According to r2SCAN+rVV10, harmonic, at constant volume, Ti3Ru2OsP3 in #38 has a r2SCAN harmonic phonon heat capacity at 298 K of 198.9 J/(mol K).

According to DFT (r2SCAN), Y2ZrPd3Al3 in #38 has a distance to the convex hull of 26 meV per atom, a crystal binding energy relative to isolated atoms of 4.96 eV atom⁻¹, an electronic density of states at the Fermi level N(EF) of 0.63 per eV per atom, a bare electronic specific heat coefficient γ of 13.32 mJ/(mol K²) and a volumetric mass density of 6.45 g/cm^3.

According to DFT (r2SCAN), Li2CuNpS4 in #10 has a distance to the convex hull of 90 meV per atom, a crystal binding energy relative to isolated atoms of 4.17 eV atom⁻¹, an electronic density of states at the Fermi level N(EF) of 0.18 per eV per atom, a bare electronic specific heat coefficient γ of 3.44 mJ/(mol K²), a volumetric mass density of 4.99 g/cm^3 and a formation energy with SOC of -1.268 eV atom⁻¹.

According to r2SCAN+rVV10, Rb4Cu3Cl10 in #139 has a distance to the convex hull of 15 meV per atom, a crystal binding energy relative to isolated atoms of 3.23 eV atom⁻¹, an electronic density of states at the Fermi level N(EF) of 0.23 per eV per atom, a bare electronic specific heat coefficient γ of 9.0 mJ/(mol K²) and a volumetric mass density of 3.61 g/cm^3.

According to DFT (r2SCAN), Mn2Ga5 in P4/mbm has a vibrational contribution to the entropy at 50 K of 19.6 J/(mol K), a vibrational contribution to the entropy at 100 K of 75.6 J/(mol K), a vibrational contribution to the entropy at 200 K of 170.1 J/(mol K), a vibrational contribution to the entropy at 298 K of 234.5 J/(mol K), a vibrational contribution to the entropy at 600 K of 353.5 J/(mol K) and a vibrational contribution to the entropy at 1000 K of 441.7 J/(mol K).

At the DFT (r2SCAN) level, Zr2N2Te in P63/mmc shows a distance to the convex hull of 0.0 meV per atom, a crystal binding energy relative to isolated atoms of 6.30 eV atom⁻¹, an electronic density of states at the Fermi level N(EF) of 0.09 per eV per atom, a bare electronic specific heat coefficient γ of 1.10 mJ/(mol K²), a volumetric mass density of 6.70 g/cm^3 and a formation energy with SOC of -1.650 eV atom⁻¹.

At the DFT (r2SCAN) level, Sc2MgRh2 in #71 shows a distance to the convex hull of 119 meV per atom, a crystal binding energy relative to isolated atoms of 4.87 eV atom⁻¹, an electronic density of states at the Fermi level N(EF) of 0.56 per eV per atom, a bare electronic specific heat coefficient γ of 6.60 mJ/(mol K²) and a volumetric mass density of 5.87 g/cm^3.

According to DFT (r2SCAN), Gd(SO4)(OH) in P21/c has a vibrational contribution to the entropy at 50 K of 11.2 J/(mol K), a vibrational contribution to the entropy at 100 K of 38.4 J/(mol K), a vibrational contribution to the entropy at 200 K of 91.2 J/(mol K), a vibrational contribution to the entropy at 298 K of 136.0 J/(mol K), a vibrational contribution to the entropy at 600 K of 237.6 J/(mol K) and a vibrational contribution to the entropy at 1000 K of 326.4 J/(mol K).

According to r2SCAN, harmonic, InAlO3 in #62 has a high-to-low edge ratio of the lowest-lying vibrational band gap at the r2SCAN level (1 if no gap opens) of 1, a zero-point energy (r2SCAN) of 74.8 meV per atom, a lattice vibrational entropy (r2SCAN, T = 298 K) of 80.0 J/(mol K) and a harmonic vibrational heat capacity per unit volume at 298 K calculated with r2SCAN of 3.06 MJ/(m³·K).

According to PBEsol+DMFT, Ti5C4O in Immm has an electronic specific heat coefficient Cel/T of 7.24 mJ/(mol K²).

According to DFT (r2SCAN), CuAu8Ga2 in #12 has a distance to the convex hull of 46 meV per atom, a crystal binding energy relative to isolated atoms of 3.41 eV atom⁻¹, an electronic density of states at the Fermi level N(EF) of 0.26 per eV per atom, a bare electronic specific heat coefficient γ of 6.8 mJ/(mol K²), a volumetric mass density of 14.91 g/cm^3 and a formation energy with SOC of -0.054 eV atom⁻¹.

According to r2SCAN, quasi-harmonic to first order, at constant pressure, with the electrons' part, if any, Cu3In in P63/mmc has a Cp(300 K) from r2SCAN of 100.4 J/(mol K).

At the PBEsol+DMFT level, the (100) surface of Ta4CoSi in I422 (6.1 Å film) shows an electronic specific heat coefficient Cel/T of 24.246 mJ/(mol K²).

According to DFT (r2SCAN), MgCN2 in #194 has a vibrational contribution to the entropy at 50 K of 1.6 J/(mol K), a vibrational contribution to the entropy at 100 K of 9.2 J/(mol K), a vibrational contribution to the entropy at 200 K of 33.6 J/(mol K), a vibrational contribution to the entropy at 298 K of 56.4 J/(mol K), a vibrational contribution to the entropy at 600 K of 107.6 J/(mol K) and a vibrational contribution to the entropy at 1000 K of 152.0 J/(mol K).

At the PBEsol+DMFT level, Cr5Ga2C3 in #166 shows an electronic specific heat coefficient Cel/T of 32.11 mJ/(mol K²).

According to r2SCAN, harmonic, at constant volume, LiLa2AuO6 in #14 (element: Au) has a r2SCAN harmonic phonon heat capacity at 298 K of 200 J/(mol K).

According to DFT (r2SCAN), HfZrBi in #129 has a distance to the convex hull of 46 meV per atom, a crystal binding energy relative to isolated atoms of 5.06 eV atom⁻¹, an electronic density of states at the Fermi level N(EF) of 0.70 per eV per atom, a bare electronic specific heat coefficient γ of 4.95 mJ/(mol K²), a volumetric mass density of 11.29 g/cm^3 and a formation energy with SOC of -0.250 eV atom⁻¹.

According to DFT (r2SCAN), BaPtO3 in #186 has a vibrational contribution to the entropy at 50 K of 15.5 J/(mol K), a vibrational contribution to the entropy at 100 K of 41.5 J/(mol K), a vibrational contribution to the entropy at 200 K of 85.5 J/(mol K), a vibrational contribution to the entropy at 298 K of 121.5 J/(mol K), a vibrational contribution to the entropy at 600 K of 198.0 J/(mol K) and a vibrational contribution to the entropy at 1000 K of 259.0 J/(mol K).

As measured, YScO3 (Pnma) has a density of 4.931 g/cm³ (perovskite, from unit-cell volume). According to DFT (r2SCAN), YScO3 in #62 has an equilibrium volume at 300 K of 12.38 A^3/atom, a density ρ at T = 300 K of 4.88 g/cm^3, a bulk modulus K0 in the static approximation of 176 GPa, an incompressibility at 0 K of 172 GPa, an incompressibility at 300 K of 170 GPa and a Cp(300 K) of 99.5 J/(mol K).

According to DFT (r2SCAN), MnIn2AlS6 in C2/c has a heat capacity Cv at 50 K of 61 J/(mol K), a heat capacity Cv at 100 K of 128 J/(mol K), a heat capacity Cv at 200 K of 200 J/(mol K), a heat capacity Cv at 298 K of 224 J/(mol K), a heat capacity Cv at 600 K of 243 J/(mol K) and a heat capacity Cv at 1000 K of 247 J/(mol K).

At the DFT (r2SCAN) level, Sr2STe in #166 shows a third-law entropy at 298.15 K of 159.80 J/(mol K).

According to DFT-PBEsol, ZnCd2SeTe2 in #156 has a frequency of the lowest Γ-point optical mode (negative values denote imaginary frequencies) of 26.54 cm-1, an αV/3 (300 K) of 6.409 10⁻⁶/K, a Gruneisen gamma at 300 K of 0.649, a constant-pressure heat capacity (Cp) at 300 K of 145.86 J/(mol K) and a third-law entropy at 298.15 K of 270.72 J/(mol K).

According to DFT (r2SCAN), La2Pd2Cu15 in #166 has a distance to the convex hull of 38 meV per atom, a crystal binding energy relative to isolated atoms of 4.09 eV atom⁻¹, an electronic density of states at the Fermi level N(EF) of 0.31 per eV per atom, a bare electronic specific heat coefficient γ of 13.9 mJ/(mol K²) and a volumetric mass density of 8.81 g/cm^3.

According to DFT (r2SCAN), ScNi3B2 in Imma has a distance to the convex hull of 0.0 meV per atom, a crystal binding energy relative to isolated atoms of 5.62 eV atom⁻¹, an electronic density of states at the Fermi level N(EF) of 0.55 per eV per atom, a bare electronic specific heat coefficient γ of 7.80 mJ/(mol K²) and a volumetric mass density of 6.62 g/cm^3.